Simulation summary

According to DD-RSH-CAM, an antimony dopant on a boron site in h-BN has a zero-phonon line for electron capture in charge state +1 of 5.38 eV, a lattice relaxation energy for electron capture by the +1 charge state of 0.86 eV, a ⟨ħω⟩ (e⁻ capture, initial q = +1) of 88 meV, a lower bound on the Huang–Rhys factor S for electron capture in charge state +1 of 9.8, a classical CC-diagram barrier to nonradiative electron trapping by a defect of charge +1 of 5.91 eV and a vertical emission energy for radiative electron capture by the +1 state of 4.52 eV.
At the r2SCAN level, orthorhombic MgCd2S2Se (space group #44) (at p = 1 GPa) shows a lowest zone-center optical phonon frequency (negative if imaginary) of 48.70 cm⁻¹.
At the PBEsol level, Sb substituting for Sn (6-fold site) in YV6Sn6 (space group P6/mmm) (1 in 18) shows a substitution energy E_sub of -0.23 eV.
At the HSE06 level, RaHAt (space group P4/nmm) shows a computed minimum direct band gap of 3.66 eV, a computed band gap with SOC of 3.06 eV and a computed lowest direct bandgap including spin-orbit interaction of 3.06 eV.
According to r²SCAN+U, the (110) orthorhombic Na2CuCrF7 surface (space group #62) (terminated by a half layer of F, with F, F, 2 F, 2 F, Na4Cu2Cr2, 2 F, 2 F, F, F and 2 F beneath) has a surface formation energy of 0.59 J/m^2.
According to PBEsol, a cobalt dopant on a silicon site in cubic MnFe2Si (space group #225) (site fraction 1/8) has a density of states N(E) averaged over approximately E_F ± 0.4 eV of 1.000 states/eV per atom, a spin polarisation near the Fermi level of 56.23 %, a total magnetization of the cell of 27.22 μB and a largest local magnetic moment (spin contribution) of 2.260 μB.
At the r2SCAN level, tetragonal Sc4MgRh3 (space group #123) shows a lightness (L*) of 67, a color coordinate a* of 8, a CIELAB b* (+ yellow, − blue) of -2 and a C* value in CIELAB color space of 8.
At the r2SCAN level, tetragonal Pd7AlP2Te2 (space group #139) shows a reflectance (λ = 450 nm) of 64 %, a reflectance (λ = 550 nm) of 71 %, a reflectance (λ = 633 nm) of 69 % and a reflectance (λ = 650 nm) of 69 %.